compound & space group & method & unit-cell volume [Å³] & number of atoms in the cell & volume per atom [Å³] \\
\hline
intermetallic La2Pt3Cu & Fmmm, #69 & DFT-r2SCAN & 1066 & 48 & 22.21 \\